compound, symmetry, method, remark, result
cubic MnBa2TeO6, Fm-3m, PBE0, not the ground state, volume of the conventional unit cell (40 atoms) 555.1 Å³
TaRuCoAl, P4mm, PET-OMat-S (machine-learned potential), -, volume of the conventional unit cell 56.31 Å³; number of formula units Z 1